We ran r2SCAN meta-GGA on MgCoSn3 in C2/m and found that its plasma energy ħω_p is 3.04 eV, its r.m.s. Fermi speed is 4.67 ×10⁵ m/s, its product of resistivity and mean free path is 26.5 ×10⁻¹⁶ Ω m², its lowest free-carrier plasma energy is 2.65 eV, its maximum Drude plasma frequency is 3.35 eV and its ρλ along the most favorable axis is 21.0 ×10⁻¹⁶ Ω m².
When La2Pd12As7 in P-3 is calculated with r2SCAN meta-GGA, the plasma energy ħω_p is 2.67 eV, the r.m.s. Fermi speed is 3.26 ×10⁵ m/s, the product of resistivity and mean free path is 24.4 ×10⁻¹⁶ Ω m², the lowest free-carrier plasma energy is 2.12 eV, the maximum Drude plasma frequency is 3.53 eV and the ρλ along the most favorable axis is 14.9 ×10⁻¹⁶ Ω m².
We ran r2SCAN+rVV10 on Rb3Ag2PdCl9 in P-3m1 and found that its plasma energy ħω_p is 1.43 eV, its r.m.s. Fermi speed is 3.29 ×10⁵ m/s, its product of resistivity and mean free path is 82.6 ×10⁻¹⁶ Ω m², its lowest free-carrier plasma energy is 1.42 eV, its maximum Drude plasma frequency is 1.45 eV and its ρλ along the most favorable axis is 78.4 ×10⁻¹⁶ Ω m².
We ran r2SCAN meta-GGA on TiNi4Ge in C2/m and found that its plasma energy ħω_p is 3.75 eV, its r.m.s. Fermi speed is 3.39 ×10⁵ m/s, its product of resistivity and mean free path is 12.8 ×10⁻¹⁶ Ω m², its lowest free-carrier plasma energy is 3.27 eV, its maximum Drude plasma frequency is 4.48 eV and its ρλ along the most favorable axis is 9.00 ×10⁻¹⁶ Ω m².
When Sc8PtAg2 in C2/m is calculated with r2SCAN meta-GGA, the plasma energy ħω_p is 1.27 eV, the r.m.s. Fermi speed is 1.80 ×10⁵ m/s, the product of resistivity and mean free path is 58.3 ×10⁻¹⁶ Ω m², the lowest free-carrier plasma energy is 0.94 eV, the maximum Drude plasma frequency is 1.46 eV and the ρλ along the most favorable axis is 42.4 ×10⁻¹⁶ Ω m².
We ran r2SCAN+rVV10 on La3Cu2Te7 in Ama2 and found that its plasma energy ħω_p is 3.39 eV, its r.m.s. Fermi speed is 13.5 ×10⁵ m/s, its product of resistivity and mean free path is 57.5 ×10⁻¹⁶ Ω m², its lowest free-carrier plasma energy is 0.13 eV, its maximum Drude plasma frequency is 5.88 eV and its ρλ along the most favorable axis is 19.2 ×10⁻¹⁶ Ω m².
We ran r2SCAN+rVV10 on CaLa2ScBi4 in P2/m and found that its plasma energy ħω_p is 2.58 eV, its r.m.s. Fermi speed is 4.29 ×10⁵ m/s, its product of resistivity and mean free path is 34.8 ×10⁻¹⁶ Ω m², its lowest free-carrier plasma energy is 2.30 eV, its maximum Drude plasma frequency is 2.78 eV and its ρλ along the most favorable axis is 30.1 ×10⁻¹⁶ Ω m².
When VMoMn4 in C2 is calculated with r2SCAN meta-GGA, the plasma energy ħω_p is 1.42 eV, the r.m.s. Fermi speed is 1.24 ×10⁵ m/s, the product of resistivity and mean free path is 32.7 ×10⁻¹⁶ Ω m², the lowest free-carrier plasma energy is 1.19 eV, the maximum Drude plasma frequency is 1.65 eV and the ρλ along the most favorable axis is 25.2 ×10⁻¹⁶ Ω m².